DFT results

With DFT-HSE06, we obtain for monoclinic PuScNa2Se4 (space group P2/m) a theoretical min. direct gap of 1.57 eV.
Calculations on KAlW2O8 (space group P-3m1) with DFT-HSE06 yield a theoretical min. direct gap of 6.30 eV, a theoretical SOC-corrected band gap of 6.27 eV and a theoretical lowest direct bandgap including spin-orbit interaction of 6.27 eV.